Simulation summary

r²SCAN predicts that V2CrPd (P4/mmm) has an imaginary part of the interband dielectric function at 0.5 eV of 85, an imaginary part of the interband dielectric function at 0.75 eV of 50, an imaginary part of the interband dielectric function at 1 eV of 41, an imaginary part of the interband dielectric function at 1.25 eV of 34, an imaginary part of the interband dielectric function at 1.5 eV of 27 and an imaginary part of the interband dielectric function at 2 eV of 23.

r²SCAN gives Sr2NiRh3As4 (P-4m2) an imaginary part of the interband dielectric function at 3 eV of 6.5 and an imaginary part of the interband dielectric function at 5 eV of 7.0.

r²SCAN predicts that In5Sn (R32) has an imaginary part of the interband dielectric function at 0.5 eV of 199, an imaginary part of the interband dielectric function at 0.75 eV of 116, an imaginary part of the interband dielectric function at 1 eV of 66, an imaginary part of the interband dielectric function at 1.25 eV of 44, an imaginary part of the interband dielectric function at 1.5 eV of 30 and an imaginary part of the interband dielectric function at 2 eV of 13.

r²SCAN predicts that Sr2Ag3Au (Fmmm) has an imaginary part of the interband dielectric function at 3 eV of 5.7 and an imaginary part of the interband dielectric function at 5 eV of 3.8.

r²SCAN predicts that CaMgPd2Ga2 (P-3m1) has an imaginary part of the interband dielectric function at 0.5 eV of 38, an imaginary part of the interband dielectric function at 0.75 eV of 35, an imaginary part of the interband dielectric function at 1 eV of 29, an imaginary part of the interband dielectric function at 1.25 eV of 14, an imaginary part of the interband dielectric function at 1.5 eV of 13 and an imaginary part of the interband dielectric function at 2 eV of 10.

r²SCAN gives Dy3Ir3Ga8 (Immm) an imaginary part of the interband dielectric function at 3 eV of 18 and an imaginary part of the interband dielectric function at 5 eV of 9.6.

r²SCAN+rVV10 gives Tl2SnTeSe (P2_1/m) an imaginary part of the interband dielectric function at 0.5 eV of 0.69, an imaginary part of the interband dielectric function at 0.75 eV of 1.7, an imaginary part of the interband dielectric function at 1 eV of 2.0, an imaginary part of the interband dielectric function at 1.25 eV of 2.4, an imaginary part of the interband dielectric function at 1.5 eV of 3.7 and an imaginary part of the interband dielectric function at 2 eV of 12.

r²SCAN gives HfZrRhCu (F-43m) an imaginary part of the interband dielectric function at 3 eV of 8.7 and an imaginary part of the interband dielectric function at 5 eV of 11.

r²SCAN gives RuIr2Cu (P4/mmm) an imaginary part of the interband dielectric function at 0.5 eV of 132, an imaginary part of the interband dielectric function at 0.75 eV of 84, an imaginary part of the interband dielectric function at 1 eV of 83, an imaginary part of the interband dielectric function at 1.25 eV of 80, an imaginary part of the interband dielectric function at 1.5 eV of 56 and an imaginary part of the interband dielectric function at 2 eV of 35.

r²SCAN predicts that La2TiRh3As4 (P-4m2) has an imaginary part of the interband dielectric function at 3 eV of 12 and an imaginary part of the interband dielectric function at 5 eV of 9.7.

r²SCAN predicts that ScPdIn5 (P4/mmm) has an imaginary part of the interband dielectric function at 0.5 eV of 42, an imaginary part of the interband dielectric function at 0.75 eV of 31, an imaginary part of the interband dielectric function at 1 eV of 32, an imaginary part of the interband dielectric function at 1.25 eV of 32, an imaginary part of the interband dielectric function at 1.5 eV of 35 and an imaginary part of the interband dielectric function at 2 eV of 29.

r²SCAN predicts that La2Ni4Ga3 (Cmce) has an imaginary part of the interband dielectric function at 0.5 eV of 79, an imaginary part of the interband dielectric function at 0.75 eV of 56, an imaginary part of the interband dielectric function at 1 eV of 39, an imaginary part of the interband dielectric function at 1.25 eV of 26, an imaginary part of the interband dielectric function at 1.5 eV of 25 and an imaginary part of the interband dielectric function at 2 eV of 22.

r²SCAN gives Ag2Zn3Al2 (C2/m) an imaginary part of the interband dielectric function at 3 eV of 10 and an imaginary part of the interband dielectric function at 5 eV of 2.6.

r²SCAN gives LaMg2Au2Zn2 (R-3m) an imaginary part of the interband dielectric function at 3 eV of 8.6 and an imaginary part of the interband dielectric function at 5 eV of 6.5.

r²SCAN predicts that Ta2NbRu3 (Pmma) has an imaginary part of the interband dielectric function at 0.5 eV of 57, an imaginary part of the interband dielectric function at 0.75 eV of 46, an imaginary part of the interband dielectric function at 1 eV of 39, an imaginary part of the interband dielectric function at 1.25 eV of 36, an imaginary part of the interband dielectric function at 1.5 eV of 34 and an imaginary part of the interband dielectric function at 2 eV of 29.

r²SCAN predicts that Sr2Ge3 (Cmcm) has an imaginary part of the interband dielectric function at 3 eV of 14 and an imaginary part of the interband dielectric function at 5 eV of 6.6.

r²SCAN predicts that L10 CoPt (P4/mmm) has an imaginary part of the interband dielectric function at 0.5 eV of 33, an imaginary part of the interband dielectric function at 0.75 eV of 35, an imaginary part of the interband dielectric function at 1 eV of 34, an imaginary part of the interband dielectric function at 1.25 eV of 31, an imaginary part of the interband dielectric function at 1.5 eV of 31 and an imaginary part of the interband dielectric function at 2 eV of 28.

r²SCAN gives Mg6PdPt2 (P-3m1) an imaginary part of the interband dielectric function at 0.5 eV of 77, an imaginary part of the interband dielectric function at 0.75 eV of 49, an imaginary part of the interband dielectric function at 1 eV of 26, an imaginary part of the interband dielectric function at 1.25 eV of 14, an imaginary part of the interband dielectric function at 1.5 eV of 11 and an imaginary part of the interband dielectric function at 2 eV of 8.6.

r²SCAN predicts that TaV5W6 (Immm) has an imaginary part of the interband dielectric function at 0.5 eV of 38, an imaginary part of the interband dielectric function at 0.75 eV of 26, an imaginary part of the interband dielectric function at 1 eV of 25, an imaginary part of the interband dielectric function at 1.25 eV of 23, an imaginary part of the interband dielectric function at 1.5 eV of 24 and an imaginary part of the interband dielectric function at 2 eV of 24.

r²SCAN gives BaCaGa3 (Cmcm) an imaginary part of the interband dielectric function at 0.5 eV of 30, an imaginary part of the interband dielectric function at 0.75 eV of 17, an imaginary part of the interband dielectric function at 1 eV of 22, an imaginary part of the interband dielectric function at 1.25 eV of 19, an imaginary part of the interband dielectric function at 1.5 eV of 17 and an imaginary part of the interband dielectric function at 2 eV of 15.

r²SCAN gives LaPdGe2 (Immm) an imaginary part of the interband dielectric function at 0.5 eV of 46, an imaginary part of the interband dielectric function at 0.75 eV of 30, an imaginary part of the interband dielectric function at 1 eV of 29, an imaginary part of the interband dielectric function at 1.25 eV of 25, an imaginary part of the interband dielectric function at 1.5 eV of 22 and an imaginary part of the interband dielectric function at 2 eV of 17.

r²SCAN+rVV10 predicts that BaZnP (C2/m) has an imaginary part of the interband dielectric function at 3 eV of 11 and an imaginary part of the interband dielectric function at 5 eV of 8.0.

r²SCAN gives LaMgCu4Al2 (R-3m) an imaginary part of the interband dielectric function at 3 eV of 14 and an imaginary part of the interband dielectric function at 5 eV of 5.4.

r²SCAN gives ordered Hf0.5Zr0.5Pt3 (P4/mmm) an imaginary part of the interband dielectric function at 0.5 eV of 1.5, an imaginary part of the interband dielectric function at 0.75 eV of 2.5, an imaginary part of the interband dielectric function at 1 eV of 6.8, an imaginary part of the interband dielectric function at 1.25 eV of 16, an imaginary part of the interband dielectric function at 1.5 eV of 27 and an imaginary part of the interband dielectric function at 2 eV of 36.